Simulation summary

We ran HSE06 on Mg2Hg6S5Se3 (space group P3m1, trigonal) (under biaxial strain of -2.4% in the (11-20) plane) and found that its calculated direct band gap is 0.349 eV.

When ScGaZnO4 (space group R3m, rhombohedral) is calculated with WC, the calculated direct band gap is 2.375 eV.